Computed values

## Ca7Ag2Au2 [Imm2]
r²SCAN results
remark: metallic, and in good metals electrons carry most of the heat
bulk over shear modulus: 2.84
longitudinal sound speed: 3.35 km/s
transverse sound speed: 1.64 km/s
mean sound speed: 1.84 km/s
Debye temperature: 177 K
minimum lattice thermal conductivity: 0.39 W/(m K)

## double perovskite Sr2MgMoO6 [P21/c]
r²SCAN results
rms displacement at 298 K (Sr, a): 0.087 Å
rms displacement at 298 K (Sr, b): 0.093 Å
rms displacement at 298 K (Sr, c): 0.090 Å
rms displacement at 298 K (Mg, a): 0.068 Å
rms displacement at 298 K (Mg, b): 0.067 Å
rms displacement at 298 K (Mg, c): 0.070 Å

## Sr2P [R-3m]
r²SCAN results
volume: 41.6 Å³ per atom

## CrNi7 [P4/mmm]
r²SCAN results
density: 8.93 g/cm³

## CuGa5O8 [F-43m]
r²SCAN results
sunlight absorbed by an opaque piece: 89 %
daylight through a 10 nm film: 96 %
mean interband ε2 from 800 to 2500 nm: 0.71

## C13H8Br3NO [P-1]
r2SCAN+rVV10 results
field gradient Vzz (O): 13.4 ×10²¹ V/m²
field gradient's asymmetry (O): 0.33
quadrupole coupling size (O): 8.26 MHz
highest NQR line (O): 2.43 MHz
field gradient Vzz (N): -7.71 ×10²¹ V/m²
field gradient's asymmetry (N): 0.01

## Zr6Co2Ag [Immm]
r²SCAN results
absorption of a small sphere in water (400 to 700 nm): 14 μm²/μm³
absorption of a small sphere in water (700 to 1350 nm): 4.4 μm²/μm³

## HfPtSi [Pnma]
r²SCAN results
plasma frequency: 1.08 eV
rms Fermi velocity: 3.53 ×10⁵ m/s
resistivity times mean free path: 158 ×10⁻¹⁶ Ω m²
lowest plasma frequency: 0.94 eV
highest plasma frequency: 1.31 eV
resistivity times mean free path along best axis: 112 ×10⁻¹⁶ Ω m²

## BiOI, 2D sheet
PBEsol results
electron effective mass: 0.18 electron masses

## RbAuPo [Cmcm]
r2SCAN+rVV10 results
formation energy: -0.54 eV per atom

## Ba4IrO6 [R-3c]
r²SCAN results
highest mode slope: 5.0 cm-1/GPa
highest mode Gruneisen parameter: 0.82
least Gruneisen parameter of modes from 50 cm-1: 0.47
bulk modulus: 87 GPa

## BaBi2O6 [P-31m]
HSE06 results
calculated least direct gap: 2.99 eV
density: 6.94 g/cm³
energy above competing phases: -11 meV/atom
observed: optical gap = 2.6 eV (diffuse reflectance)